PdSrBa (space group C2/m) | r²SCAN+rVV10 | plasma frequency: 2.20 eV | rms Fermi velocity: 4.54 ×10⁵ m/s | resistivity times mean free path: 48.1 ×10⁻¹⁶ Ω m² | lowest plasma frequency: 2.08 eV | highest plasma frequency: 2.33 eV | resistivity times mean free path along best axis: 39.2 ×10⁻¹⁶ Ω m²
C6H12CuN2O4 (space group P21/c) | r²SCAN+rVV10 | electrons per atom (filled shells, C 2p): 2.5 | band centre from the valence band top (filled shells, C 2p): -6.07 eV | electrons per atom (filled shells, O 2p): 4.7 | band centre from the valence band top (filled shells, O 2p): -3.94 eV
GeV4Se4S4 (space group F-43m) | r²SCAN (remark: has imaginary modes; without LO-TO splitting) | highest zone-center phonon: 311 cm-1
IrY6I10 (space group P-1) | r²SCAN+rVV10 | volume: 36.8 Å³/atom
AgScBaS2Te (space group Cmcm) | PBEsol | highest zone-centre vibration of the computed cell: 282.5 cm⁻¹
BaAu2SnSe4 (space group I222) | r²SCAN+rVV10 | gap slope with pressure: -144 meV/GPa | calculated gap slope with log volume: 4.51 eV | calculated least direct gap slope with log volume: 4.70 eV | hydrostatic bulk modulus: 31.3 GPa
NpPtNaO6 (space group P-31c) | r²SCAN shifted to the HSE06 gap | refractive index at 589 nm (across c): 2.65 | refractive index at 589 nm (along c): 2.12
kotoite-type Mg3B2O6, germanium replacing boron (Ge_B), in the growth that favours it most | r²SCAN with HSE06 band edges | formation energy with Fermi level at valence band top (charge 0): 3.53 eV | formation energy with Fermi level at valence band top (charge -1): 8.04 eV
TmSmLi2Se4 (space group P2/m) | r²SCAN | mean Bader charge (Li): 0.91 e | mean Bader charge (Sm): 1.86 e | mean Bader charge (Tm): 1.91 e | mean Bader charge (Se): -1.40 e
Al2Cs2GeSi (space group P4mm) | HSE06 | calculated band gap: 0.00 eV
TaSc2B6 (space group P6/mmm) | r²SCAN | nearest neighbours (B–B): 1.78 Å | nearest neighbours (Ta–B): 2.47 Å | nearest neighbours (Sc–B): 2.49 Å
Ga2Zr5Se2 (space group Cmce) | r²SCAN | mean Bader basin volume (Zr): 16.4 Å³ | mean Bader basin volume (Ga): 22.0 Å³ | mean Bader basin volume (Se): 25.5 Å³
In3PAsSb (space group Cm) | CAM-B3LYP | calculated smallest direct gap: 2.583 eV
MgSrGe3 (space group Cmcm) | r²SCAN | states at the Fermi level per eV per atom of its element (Sr 4d): 0.27 | states at the Fermi level per eV per atom of its element (Ge 4s): 0.043 | states at the Fermi level per eV per atom of its element (Ge 4p): 0.31
AlMo2V (space group P42/mmc) | r²SCAN | states at the Fermi level: 0.57 per eV per atom
Co3IrNb2(10-10) (space group P63/mmc), 12.3 Å film | r²SCAN+rVV10 | calculated band gap: 0.00 eV
WCu2Te4 (space group I-42m) | r²SCAN with spin–orbit coupling (remark: The undoped crystal's own electrons and holes change the coefficient by 10 μV/K or more up to 10¹⁸ per cm³ at 600 K and up to 10¹⁹ at 900 K, and the second set's often at heavier doping and lower temperature too. Those values hang on the gap, and on giving electrons and holes the same relaxation time. r2SCAN usually makes a gap too narrow. HSE06 gives these bands a gap of 0.95 eV) | undoped carriers of each sign (300 K): 1.2e+14 per cm³ | undoped carriers of each sign (600 K): 2.5e+17 per cm³ | undoped carriers of each sign (900 K): 4.8e+18 per cm³
WSi2C3 (space group Imm2), -0.75% uniaxial strain along [001] | PET-OMat-S (machine-learned potential) | volume: 11.3 Å³/atom
Ni8ZrY3 (space group R3m) | r²SCAN | states at the Fermi level: 0.54 per eV per atom
bilayer with MoO3 on top of HfNBr | r²SCAN+rVV10 with HSE06 band edges (remark: unreliable, as it has next to no gap; this method failed a lab check: barrier for holes) | hole barrier from the lower sheet into the upper: 2.163 eV
Ga4CaO7 (space group Pmn21) | r²SCAN | elastic constant (C11): 78.9 GPa | elastic constant (C12): -2.3 GPa | elastic constant (C13): 6.3 GPa | elastic constant (C22): 38.0 GPa | elastic constant (C23): -8.5 GPa | elastic constant (C33): 70.3 GPa
La2GeTiO6 (space group R-3) | PBEsol (remark: doubtful) | mean electronic relative permittivity: 7.760 | long-wavelength refractive index (mean over directions): 2.786
PtY4PTe2 (space group P2/m) | r²SCAN+rVV10 | unscreened plasma energy of free electrons: 2.68 eV | least unscreened plasma energy over polarisations: 2.26 eV | lowest plasmon: 15.12 eV | sunlight absorbed by an opaque piece: 62 % | daylight through a 10 nm film: 60 % | width of hyperbolic range: 0.00 eV
KBSe3 (space group Cc) | r²SCAN+rVV10 | mean Bader basin volume (K): 22.2 Å³ | mean Bader basin volume (B): 6.5 Å³ | mean Bader basin volume (Se): 32.0 Å³